{"formula": "Pt3Au2Ga6Al4", "sg": "R-3m", "xc": "PBEsol, harmonic, at constant volume", "harmonic heat capacity at 298 K by PBEsol [J/(mol K)]": 352}
{"formula": "cubic scandium zinc oxide (Sc3ZnO)", "sg": "Pm-3m, no. 221", "xc": "PBEsol, harmonic", "ratio of the lowest phonon gap's upper edge to its lower (1 if there is no gap) by PBEsol": 1.18, "zero-point energy by PBEsol [meV per atom]": 45.2, "vibrational entropy at 298 K by PBEsol [J/(mol K)]": 132.0, "harmonic heat capacity at 298 K by PBEsol [J/(mol K)]": 109.0}
{"formula": "HgBeS2", "sg": "R3m", "xc": "DFT-PBEsol", "lowest optical phonon at the zone centre (negative if imaginary) [cm⁻¹]": 57.32, "mean linear thermal expansion coefficient at 300 K [10⁻⁶/K]": 6.480, "thermal expansion coefficient across the c axis at 300 K [10⁻⁶/K]": 9.830, "thermal expansion coefficient along the c axis at 300 K [10⁻⁶/K]": -0.222, "mean Grüneisen parameter at 300 K": 0.703, "heat capacity at constant pressure at 300 K [J/(mol K)]": 86.52}
{"formula": "tetragonal hafnium palladium germanide (Hf2PdGe2)", "sg": "I4/mmm, no. 139", "case": "element: Ge", "xc": "PBEsol, harmonic, at constant volume", "harmonic heat capacity at 298 K by PBEsol [J/(mol K)]": 119.5}
{"formula": "NiAs-type NiSb", "experimental value": "heat capacity = 49.7 J/(mol K) (B8, 298 K)", "xc": "PET-OMAD-S (machine-learned potential)", "lowest optical phonon at the zone centre (negative if imaginary) [cm⁻¹]": 141.3, "mean linear thermal expansion coefficient at 300 K [10⁻⁶/K]": 16.09, "thermal expansion coefficient across the c axis at 300 K [10⁻⁶/K]": 14.54, "thermal expansion coefficient along the c axis at 300 K [10⁻⁶/K]": 19.20, "mean Grüneisen parameter at 300 K": 2.346, "heat capacity at constant pressure at 300 K [J/(mol K)]": 49.14}
{"formula": "rhombohedral Al2NP", "sg": "R3m, no. 160", "xc": "PET-OMAD-S (machine-learned potential)", "lowest optical phonon at the zone centre (negative if imaginary) [cm⁻¹]": 163.3, "mean linear thermal expansion coefficient at 300 K [10⁻⁶/K]": 6.338, "thermal expansion coefficient across the c axis at 300 K [10⁻⁶/K]": 9.216, "thermal expansion coefficient along the c axis at 300 K [10⁻⁶/K]": 0.581, "mean Grüneisen parameter at 300 K": 1.025, "heat capacity at constant pressure at 300 K [J/(mol K)]": 76.20}
{"formula": "cubic BaNdBi6 intermetallic", "sg": "Fm-3m, no. 225", "case": "element: Nd", "xc": "PBEsol, harmonic", "ratio of the lowest phonon gap's upper edge to its lower (1 if there is no gap) by PBEsol": 1, "zero-point energy by PBEsol [meV per atom]": 11.7, "vibrational entropy at 298 K by PBEsol [J/(mol K)]": 457.6, "harmonic heat capacity at 298 K by PBEsol [J/(mol K)]": 197.6, "mean frequency of Nd's vibrations by PBEsol [cm⁻¹]": 52, "root-mean-square displacement of Nd along one axis at 298 K by PBEsol [Å]": 0.194}
{"formula": "hexagonal Hf3IrAu2Al3 intermetallic", "sg": "P-62m, no. 189", "case": "element: Au", "xc": "PBEsol, harmonic", "ratio of the lowest phonon gap's upper edge to its lower (1 if there is no gap) by PBEsol": 1.68, "zero-point energy by PBEsol [meV per atom]": 31.4, "vibrational entropy at 298 K by PBEsol [J/(mol K)]": 312.3, "mean frequency of Au's vibrations by PBEsol [cm⁻¹]": 108, "mean force constant of Au by PBEsol [N/m]": 153, "root-mean-square displacement of Au along one axis at 0 K by PBEsol [Å]": 0.0296}
{"formula": "ThOsBr", "sg": "P-3m1", "xc": "PBEsol, harmonic, at constant volume", "harmonic heat capacity at 298 K by PBEsol [J/(mol K)]": 73.5}
{"formula": "cubic lithium magnesium nitride (LiMgN)", "sg": "F-43m, no. 216", "xc": "DFT-PBEsol", "lowest optical phonon at the zone centre (negative if imaginary) [cm⁻¹]": 442.3, "mean linear thermal expansion coefficient at 300 K [10⁻⁶/K]": 13.24, "mean Grüneisen parameter at 300 K": 1.379, "heat capacity at constant pressure at 300 K [J/(mol K)]": 55.44, "entropy at 298.15 K [J/(mol K)]": 41.67}
{"formula": "orthorhombic LaB2C4", "sg": "Pmma, no. 51", "xc": "PBEsol, quasi-harmonic to first order, at constant pressure, with the electrons' part, if any", "heat capacity at constant pressure at 300 K by PBEsol [J/(mol K)]": 89.6}
{"formula": "NiAs-type LaI", "xc": "DFT-PBEsol", "lowest optical phonon at the zone centre (negative if imaginary) [cm⁻¹]": 86.45, "mean linear thermal expansion coefficient at 300 K [10⁻⁶/K]": 15.12, "thermal expansion coefficient across the c axis at 300 K [10⁻⁶/K]": 13.97, "thermal expansion coefficient along the c axis at 300 K [10⁻⁶/K]": 17.42, "mean Grüneisen parameter at 300 K": 1.779, "heat capacity at constant pressure at 300 K [J/(mol K)]": 50.94}